orthorhombic Sc<sub>3</sub>RhB<sub>7</sub> (Cmcm) / r²SCAN / unscreened plasma energy of the conduction electrons 2.51 eV / lowest bare plasma energy over all polarisations 2.15 eV / lowest plasmon energy 20.18 eV / α<sub>s</sub> (opaque sample) 52 % / light transmittance τ<sub>v</sub> of a 10 nm layer 29 % / spectral extent of optical hyperbolicity 0.00 eV